DFT results

Within LDA, BaAg₂TiS₄ (I222) is found to have a unit cell volume (Z = 2) of 352.4 Å³.
ZrSn₃Se₈ (P3̄m1) was studied in PET-OMat-S+D3(BJ) (machine-learned potential), where its unit cell volume (Z = 1) equals 306.4 Å³ and its volume per atom equals 25.53 Å³.
Within r²SCAN, CsPtHg₃ (Pm3̄m) is found to have a unit cell volume (Z = 1) of 154.7 Å³ and a volume per atom of 30.93 Å³.
Within r²SCAN, VGa (I4₁/amd) is found to have a unit cell volume (8 atoms) of 110.8 Å³.
Au₂AlCrO₄ (P3̄m1) was studied in r2SCAN+U, where its unit cell volume equals 92.48 Å³, its number of atoms in the cell equals 8 and its volume per atom equals 11.56 Å³.
Fr2KInCl6 (Fm-3m) was studied in SCAN, where its unit cell volume (Z = 4) equals 1316 Å³ and its volume per atom equals 32.90 Å³.
Ga₃ScO₆ (Cm) was studied in PBE, where its unit cell volume equals 233.2 Å³, its number of formula units Z equals 2 and its volume per atom equals 11.66 Å³.
Cd₂Be₄Se₃Te₃ (P3m1) was studied in PET-OMat-S (machine-learned potential), where its unit cell volume equals 287.3 Å³ and its number of formula units Z equals 1.
YCd₃ (Fm3̄m) was studied in r²SCAN, where its unit cell volume (Z = 4) equals 362.6 Å³.
CuAl (Pm3̄m) was studied in PBEsol, where its unit cell volume (Z = 1) equals 26.01 Å³ and its volume per atom equals 13.01 Å³.
Within PBEsol, Ti₃Ga (Pmmn) is found to have a unit cell volume of 126.5 Å³, a number of formula units Z of 2 and a volume per atom of 15.82 Å³.
Within SevenNet-l3i5 (machine-learned potential), PbAl₂SnO₆ (R32) is found to have a unit cell volume (hexagonal axes) of 329.2 Å³ and a number of formula units Z of 3.
Mg7Zn4RuF24 (Pmmm) was studied in r²SCAN, where its unit cell volume equals 405.0 Å³ and its number of formula units Z equals 1.
PbTaO₃ (Pm3̄m) was studied in HSE06, where its unit cell volume equals 66.26 Å³, its number of formula units Z equals 1 and its volume per atom equals 13.25 Å³.
Within SevenNet-l3i5 (machine-learned potential), Y₂FeO₄ (I4/mmm) is found to have a unit cell volume of 183.4 Å³ and a number of atoms in the cell of 14.
Within r²SCAN, Sc₃Sb₂Bi (P6₃/mmc) is found to have a unit cell volume of 314.7 Å³, a number of formula units Z of 2 and a volume per atom of 26.23 Å³.
Within r2SCAN+rVV10, CuMgMnPtSe4 (P4/nmm) is found to have a unit cell volume of 297.9 Å³, a number of formula units Z of 2 and a volume per atom of 18.62 Å³.
Within r2SCAN+rVV10, HgWO₄ (I4₁/a) is found to have a unit cell volume (Z = 4) of 308.0 Å³.
NiHfO₃ (R3̄) was studied in r2SCAN+U, where its unit cell volume (hexagonal axes) equals 339.3 Å³, its number of atoms in the cell equals 30 and its volume per atom equals 11.31 Å³.
Cs2TiSe3 (C2/m) was studied in r2SCAN+rVV10, where its unit cell volume (24 atoms) equals 908.6 Å³ and its volume per atom equals 37.86 Å³.
FePtCu₂ (P4mm) was studied in PET-OMat-S (machine-learned potential), where its unit cell volume equals 51.72 Å³ and its number of atoms in the cell equals 4.
Ba3AlS5 (I4/mcm) was studied in r2SCAN+rVV10, where its unit cell volume equals 965.5 Å³ and its number of formula units Z equals 4.
Within SevenNet-0 (machine-learned potential), TaAg2Pt2 (Cm) is found to have a unit cell volume (10 atoms) of 165.7 Å³.
FeNi4Zn2Sn (P4/mmm) was studied in MACE-MPA-0 (machine-learned potential) (remark: not the ground state; doubtful: it relaxed to a cell whose proportions differ from the given one's by over 8%), where its unit cell volume equals 103.6 Å³ and its number of atoms in the cell equals 8.